Zn₂Fe (P4/mmm) was studied in DFT (r2SCAN), where its unit-cell volume (Z = 1) equals 47.43 Å³ and its volume per atom equals 15.81 Å³.

Within r2SCAN+rVV10, SnPb₂GeTe₄ (Cm) is found to have a unit-cell volume of 511.0 Å³ and a number of formula units Z of 2.